Crystal, Space group, Theory, Result
YCo6As4, P-6m2, DFT-r2SCAN, mean atomic volume 13.3 A^3/atom
Mo3S2Se4, P-3m1, r2SCAN+rVV10, lowest ω_opt(Γ) (< 0 if imaginary) 19.26 cm^-1